PBEsol+DMFT gives Mg2HfZrRh2Ga2 (P-4m2) (P-4m2-ordered, unlike-pair fraction 67%) an electronic heat capacity coefficient γ of 11.800 mJ/(mol K²).

PBEsol+DMFT gives Pd4LiAg2 (Immm) an electronic heat capacity coefficient γ of 7.056 mJ/(mol K²).

PBEsol+DMFT predicts that TaRh (P4/mmm) has an electronic heat capacity coefficient γ of 3.582 mJ/(mol K²).

PBEsol+DMFT predicts that Lu3Ni2O6 (I4/mmm) (lattice fixed to that of La3Ni2O6) has an electronic heat capacity coefficient γ of 16.46 mJ/(mol K²).